Computed values

[r2SCAN] B8 baria: unit-cell volume = 82.16 Å³, number of atoms in the cell = 4
[r2SCAN] Cu3Ga2Y [P63/mmc]: cell volume V (12 atoms) = 192.4 Å³
[r2SCAN] Dy3Hg3Sn2 [Cmcm]: unit cell volume = 793.0 Å³, number of formula units Z = 4
[r2SCAN] wurtzite SiGe [P63mc]: unit-cell volume = 85.16 Å³, number of formula units Z = 2, volume per atom = 21.29 Å³
[r²SCAN+U] O9SnV3 [Cc]: unit-cell volume = 840.8 Å³, number of atoms in the cell = 52, volume per atom = 16.17 Å³
[PET-OMat-S (machine-learned potential)] MgPbCSe [R3m]: unit-cell volume (hexagonal axes, 12 atoms) = 283.2 Å³
[LDA] GaInSb2 [P3m1]: unit-cell volume = 122.8 Å³, number of formula units Z = 1
[r²SCAN+rVV10] Na2MgSiS4 [C2/c]: unit cell volume (64 atoms) = 1379 Å³
[PBEsol] trinickel silicide [Pm-3m]: unit cell volume = 41.45 Å³, number of atoms in the cell = 4
[PBEsol] NbSi2Ti [Immm]: conventional cell volume = 118.9 Å³, number of atoms in the cell = 8
[r²SCAN+rVV10] Cs3Mo2NaS8 [P-3m1]: conventional cell volume = 433.7 Å³, number of formula units Z = 1
[r2SCAN] SrGeV2O8 [C2/m]: volume of the conventional unit cell (Z = 2) = 329.9 Å³
[r2SCAN] F6MnMo [P63/mmc]: cell volume = 218.2 Å³, number of atoms in the cell = 16, volume per atom = 13.64 Å³
[PBE+D3(BJ)] Mo2ReS8Ti [Pmm2]: volume of the unit cell (Z = 1) = 205.3 Å³, volume per atom = 17.11 Å³
[rSCAN] ordered InP0.5As0.5 [R3m]: unit cell volume (hexagonal axes) = 323.1 Å³, number of atoms in the cell = 12, volume per atom = 26.93 Å³
[BLYP] Pb3SSe3Sn [I4mm]: conventional cell volume (16 atoms) = 504.0 Å³, volume per atom = 31.50 Å³
[r2SCAN] Cd5Hg2S4Se3 [R3m]: unit-cell volume (hexagonal axes, Z = 3) = 1139 Å³
[r²SCAN+rVV10] thallium(I) metavanadate [Pbcm]: unit cell volume (20 atoms) = 322.8 Å³
[r²SCAN+rVV10] C6Hf9Pb4 [R-3m]: unit cell volume (hexagonal axes, 57 atoms) = 957.6 Å³, volume per atom = 16.80 Å³
[vdW-DF3-opt2] Bi2TeS2 [R3m]: unit-cell volume (hexagonal axes, 15 atoms) = 427.7 Å³, volume per atom = 28.51 Å³
[r²SCAN+SOC] MoNW [P4/nmm]: cell volume = 71.66 Å³, number of atoms in the cell = 6
[CAM-B3LYP] ordered Sn0.25Si0.75 [Cm]: volume of the conventional unit cell = 373.1 Å³, number of atoms in the cell = 16, volume per atom = 23.32 Å³
[OFR2] Hf2Pb3Zr [Cmmm]: unit cell volume (Z = 2) = 276.8 Å³
[LDA] zirconium disulphide [I41/amd]: cell volume V = 266.0 Å³, number of formula units Z = 4
[MACE-MPA-0 (machine-learned potential)] In2Al2AsSb3 [Amm2]: volume of the conventional unit cell = 498.3 Å³, number of formula units Z = 2
[r²SCAN+U+rVV10] HgI6Ti2 [C2/m]: unit cell volume = 756.9 Å³, number of formula units Z = 2
[rigid-ion Morse (force field)] GeO6SiSn [P2]: unit cell volume = 161.9 Å³, number of atoms in the cell = 9
[PBEsol] Au3Hf2Pd [P4mm]: unit cell volume = 104.8 Å³, number of formula units Z = 1
[r²SCAN+D3(BJ)] Se6SnTi2 [P-31m]: unit cell volume = 211.3 Å³, number of formula units Z = 1
[LDA] ClF2K3 [Immm]: volume of the conventional unit cell (12 atoms) = 260.9 Å³
[HSE06] WSnO4 [Cmmm]: unit cell volume (12 atoms) = 139.9 Å³
[SevenNet-l3i5 (machine-learned potential)] ordered In0.5Ga0.5Ni [P4/mmm]: unit cell volume = 56.03 Å³, number of atoms in the cell = 4